Calculated properties

With r2SCAN, we obtain for Li2NiP2 (space group P4/mbm, No. 127) a volume of 13.4 Å³ per atom. Calculations on a substitutional chromium impurity at the cadmium site in wurtzite CdTe with r2SCAN+rVV10 with HSE06 band edges yield an emission linewidth at 300 K for electron capture by the +1 charge state of 0.22 eV.